Computed values

Bi2Ge2O7 (Fd-3m) by PBE => volume of the unit cell 1090 Å³, number of formula units Z 8, volume per atom 12.38 Å³
cubic HfO2 (Pa-3, No. 205) by HSE06 => volume of the unit cell (Z = 4) 137.4 Å³
trigonal Zn2SSe (P3m1, No. 156) by LDA => volume of the unit cell 79.67 Å³, number of atoms in the cell 4, volume per atom 19.92 Å³
trigonal Nb10Ge6B (P-31m, No. 162) by r2SCAN => volume of the unit cell (17 atoms) 273.0 Å³, volume per atom 16.06 Å³